BaPt3GeSi [Cmcm, No. 63]; r2SCAN meta-GGA; Ba 5d PDOS at EF (states/eV/Ba atom): 0.27; Pt 5d PDOS at EF (states/eV/Pt atom): 0.26; Ge 4s PDOS at EF (states/eV/Ge atom): 0.052; Ge 4p PDOS at EF (states/eV/Ge atom): 0.39; Si 3p PDOS at EF (states/eV/Si atom): 0.34
Mg2CdZnSe4 [Cm, No. 8]; HSE06 hybrid DFT; average volume per atom: 26.2 Å³ per atom
WC-type niobium nitride; r2SCAN meta-GGA; crystallographic density Dx: 8.17 g/cm3; formation energy ΔEcp relative to the most competing phases: 7 meV/atom; cohesive energy per atom: 6.93 eV/atom; total DOS at the Fermi energy: 0.08 per eV per atom [observed: NbN (B1 (NaCl), Fm-3m): density 8.43 g/cm³; NbN (NaCl type, Fm-3m): cohesive energy 7.405 eV per atom]
ZnIn3AsTe4 [P1, No. 1]; r²SCAN and r²SCAN+rVV10 (remark: signs depend on the cell's orientation); linear electro-optic coefficient r52: -2.79 pm/V; linear electro-optic coefficient r11: -0.37 pm/V; linear electro-optic coefficient r32: -0.22 pm/V; linear electro-optic coefficient r13: 0.22 pm/V; linear electro-optic coefficient r43: -0.20 pm/V; linear electro-optic coefficient r51: 0.15 pm/V
ScPt7 [Fm-3m, No. 225], neutral vacancy on the Pt sublattice (VPt), Pt-rich regime; DFT (PBEsol); defect formation enthalpy ΔHf: 1.38 eV
Ba4IrCuZn2 [P-6m2, No. 187]; HSE06 hybrid DFT; near-Fermi-level density of states (DOS, window half-width ≈ 0.4 eV): 0.626 states/eV per atom
PbBPO5 [P3121], at 3 GPa; HSE06 hybrid DFT; calculated bandgap: 6.16 eV
Ca3MgSi2O8 [P21/c], (001) surface, ending in O (out of CaO2) over CaO (out of CaO2), Si, SiO2, Ca, CaO3, O, Mg, Mg, O, CaO3, Ca, SiO2, Si, CaO2, CaO2 and Si, from the bulk band edges; HSE06 hybrid DFT; surface ionization potential: 6.99 eV
orthorhombic tantalum(V) nitride, Pm substituting for Ta (PmTa), Wyck. 4c, x/a = 0, y/b = 0.2, z/c = 0.25; r²SCAN with HSE06 band edges (remark: 4f levels left out); (+2/+1) CTL above the VBM: 0.82 eV; (+2/+1) CTL below the CBM: 1.42 eV
BaPd3Sb [Imma, No. 74]; r²SCAN+rVV10; shear modulus: 30 GPa; elastic modulus: 78 GPa
Zr6GaBi2 [P-62m, No. 189]; r2SCAN meta-GGA; 6s orbital population per Bi atom (occupied states): 1.6; mean energy of the filled bismuth 6s states measured from the Fermi level: -11.77 eV; 6p orbital population per Bi atom (occupied states): 3.6; mean energy of the filled bismuth 6p states measured from the Fermi level: -3.50 eV
Ta2Nb6Mo [P-1, No. 2]; r2SCAN meta-GGA; unscreened Drude plasma energy: 6.83 eV; minimum unscreened plasma energy over polarizations: 6.66 eV; energy of the lowest plasmon mode: 10.44 eV; negative of the ratio of the real to the imaginary part of the permittivity at 633 nm: 0.13; solar absorptivity of the opaque material: 31 %; light transmittance τv of a 10 nm layer: 21 %
YbPdGe2 [Immm, No. 71]; r2SCAN meta-GGA; spectral reflectance R(λ) at 450 nm: 48 %; spectral reflectance R(λ) at 550 nm: 52 %; spectral reflectance R(λ) at 633 nm: 54 %; spectral reflectance R(λ) at 650 nm: 54 %
Ta3P [P42/n], (110) surface; r2SCAN meta-GGA; surface formation energy: 2.23 J/m2
Ca3CoMnO6 [C2/c]; r²SCAN+U; magnetic moment: 0.00 Bohr magnetons per atom
La8RhIr5 [I-4, No. 82]; r2SCAN meta-GGA; K0: 70 GPa